## monoclinic Bi1 Ca1 O3 in #14, electrons
r²SCAN with spin–orbit coupling results
remark: The undoped crystal's own electrons and holes change the coefficient by 10 μV/K or more up to 10¹⁸ per cm³ at 900 K, and the second set's often at heavier doping and lower temperature too. Those values hang on the gap, and on giving electrons and holes the same relaxation time. r2SCAN usually makes a gap too narrow. HSE06 gives these bands a gap of 1.44 eV
(PF/τ)_max (300 K, abs(S) ≥ 100 μV/K): 5.2 ×10¹⁰ W/(m K² s)
(PF/τ)_max (600 K, abs(S) ≥ 100 μV/K): 26 ×10¹⁰ W/(m K² s)

## orthorhombic Cs1 Cu1 Pu2 S4 in #63
HSE06 hybrid DFT results
calculated band gap: 1.00 eV

## triclinic Ag2 B2 Hg4 S5 Se3 in #1
HSE06 hybrid DFT results
highest zone-center phonon frequency of the computed cell: 666.1 cm^-1
AgHg2BS4–AgHg2BSe4 mixing energy (Pmn21 endmembers as reference): -3.752 meV atom⁻¹

## orthorhombic Ba2 Ca1 O6 Pd3 in #69, interstitial H
r²SCAN with HSE06 band edges results
remark: further charges may be stable
zero-phonon line for hole capture in charge state 0: 1.78 eV

## monoclinic Sb2 Ta1 in #12
r2SCAN meta-GGA results
bulk modulus K: 109 GPa
measured: bulk modulus = 131.2 GPa (monoclinic, third-order Birch-Murnaghan fit, high-pressure synchrotron XRD)

## tetragonal Al2 Ca1 Ir1 Pt1 in #129
r2SCAN meta-GGA results
volume-normalised absorption cross-section of a small spherical particle in water over 400–700 nm: 20 μm²/μm³
volume-normalised absorption cross-section of a small spherical particle in water over 700–1350 nm: 6.0 μm²/μm³

## ZnSn0.375Si0.625P2 in #122, random alloy
HSE06 hybrid DFT results
calculated band gap: 1.97 eV

## cubic Mn3 N1 Ti3 in #227, double counting: fixed, bands: pbesol, kelvin: 600
PBEsol+DMFT at 600 K with a fixed double counting, paramagnetic results
PM-state E_gap (DMFT): 0.0 eV
DMFT quasiparticle mass enhancement m*/mb: 1.90
DMFT electronic specific heat coefficient per formula unit: 18.6 mJ/(mol K²)
largest long-time local moment (z component, paramagnetic DMFT): 1.03 μ_B
largest DMFT instantaneous on-site magnetic moment (z component): 2.36 μ_B

## NaLi2AcP2 in P-3m1
r2SCAN meta-GGA results
volume per atom: 20.3 Å^3/atom

## Au3NbTe4 in P-43m, Ti on Nb's site
HSE06 hybrid DFT results
(1-/0) charge transition level above the VBM: 0.05 eV
(1-/0) charge transition level below the CBM: 1.52 eV

## Ag2ZnSiS2Se2 in Fmm2
r²SCAN-L results
harmonic mean of the directional hole effective masses: 0.759 m0

## rhombohedral F6 Mg1 Rb4 in #167
r2SCAN meta-GGA results
root-mean-square displacement of Rb along one axis at 0 K: 0.052 angstrom
root-mean-square displacement of Mg along one axis at 0 K: 0.053 angstrom
root-mean-square displacement of F along one axis at 0 K: 0.068 angstrom

## orthorhombic Co1 Sc2 Zr1 in #62
r²SCAN with the coupling to phonons results
γ (r2SCAN, with SOC correction if any): 15.27 mJ/(mol K²)

## cubic Cr4 Nb1 Ta1 in #216
OFR2 results
volume per atom: 13.4 Å^3/atom

## rhombohedral O3 Si1 Sn1 in #148
r²SCAN+rVV10 results
average frequency weighted by the Sn partial VDOS: 143 cm^-1
average frequency weighted by the Si partial VDOS: 519 cm^-1
average frequency weighted by the O partial VDOS: 539 cm^-1

## Ge2SeTe in R3m, +1.5% uniaxial strain along [1-100]
DFT-LDA results
lowest zone-centre optic mode frequency (negative when imaginary): 58.51 cm^-1

## orthorhombic Cd1 Cu2 S2 Sn1 Te2 in #42, (111)-oriented surface, terminated by half a plane of S over Cu and, on the other side, terminated by half a plane of S over Cd
r²SCAN+rVV10 results
surface energy averaged over both terminations: 0.57 J m⁻²
average isotropic surface stress (positive = tensile): 0.5 N/m

## (Ga0.875Co0.125)2O3 in #12, random alloy
r2SCAN meta-GGA results
mean nearest-neighbour Ga–O distance: 1.94 angstrom
mean nearest-neighbour Co–O distance: 1.89 angstrom

## orthorhombic S7 Y2 Zr2 in #44
r2SCAN meta-GGA results
4d orbital population per Y atom (occupied states): 1.8
4d orbital population per Zr atom (occupied states): 2.6
3p orbital population per S atom (occupied states): 4.7
sulfur 3p band centre (filled states only, valence band top at zero): -3.00 eV

## monoclinic Ge1 Ru1 Zr2 in #11, same cell size and shape as Zr2CoGe
r2SCAN meta-GGA results
lowest zone-centre optic mode frequency (negative when imaginary): 93.52 cm^-1

## hexagonal In1 O2 Ti4 Zn1 in #187
r2SCAN meta-GGA results
3d orbital population per Ti atom (occupied states): 2.9
mean energy of the filled titanium 3d states measured from the Fermi level: -2.18 eV
3d orbital population per Zn atom (occupied states): 9.9
mean energy of the filled zinc 3d states measured from the Fermi level: -7.12 eV
5s orbital population per In atom (occupied states): 1.1
mean energy of the filled indium 5s states measured from the Fermi level: -6.25 eV

## monoclinic Li3 Na1 Pa2 Se6 in #12
r2SCAN meta-GGA results
abs(m_spin) on Pa (SOC): 0.85 μ_B

## orthorhombic Au2 Ba3 Cu1 in #62
r2SCAN meta-GGA results
formation energy from the elements: -0.53 eV atom⁻¹

## trirutile-type NiSb2O6, (100)-oriented surface, terminated by 3 O over NiSb2, from the bulk band edges
HSE06 hybrid DFT results
surface ionisation energy: 9.36 eV

## rhombohedral Au1 Pd1 Y1 Zn1 in #160
r2SCAN meta-GGA results
average Bader volume of Y: 15.1 Å^3
average Bader volume of Pd: 22.1 Å^3
average Bader volume of Au: 25.5 Å^3
average Bader volume of Zn: 14.6 Å^3

## orthorhombic La7 N5 P1 in #63
r2SCAN meta-GGA results
mean Bader charge on lanthanum atoms: 1.56 e
mean Bader charge on phosphorus atoms: -1.81 e
mean Bader charge on nitrogen atoms: -1.83 e

## tetragonal Ca4 S1 Sb2 in #122, (100)-oriented surface, different surface termination
r²SCAN+rVV10 results
surface energy γ: 0.68 J m⁻²

## Ti3NbV8 in R3m
r2SCAN meta-GGA results
3d orbital population per Ti atom (occupied states): 2.8
mean energy of the filled titanium 3d states measured from the Fermi level: -0.93 eV
4d orbital population per Nb atom (occupied states): 4.4
mean energy of the filled niobium 4d states measured from the Fermi level: -1.35 eV
3d orbital population per V atom (occupied states): 4.0
mean energy of the filled vanadium 3d states measured from the Fermi level: -1.14 eV

## In0.5Ga0.5P0.75Sb0.25/AlP on GaAs(001)
HSE06 with spin–orbit coupling results
electron barrier from In0.5Ga0.5P0.75Sb0.25 into AlP: -0.420 eV
hole barrier from In0.5Ga0.5P0.75Sb0.25 into AlP: 1.12 eV
calculated band gap Eg of In0.5Ga0.5P0.75Sb0.25: 1.19 eV
calculated band gap Eg of AlP: 1.89 eV

## Ba2CaCu2HgO6 in P4/mmm, at 300 K
r2SCAN meta-GGA results
lattice contribution to the thermal conductivity parallel to a: 3.9 W/m-K
phonon thermal conductivity along b: 3.9 W/m-K
lattice thermal conductivity κl in the c direction: 2.4 W/m-K

## rhombohedral Ge1 In3 Sb3 Sn2 in #146
DFT (PBEsol) results
volume per atom: 27.2 Å^3/atom

## wolframite-type InNbO4
r2SCAN meta-GGA results
formation energy from the elements: -2.51 eV atom⁻¹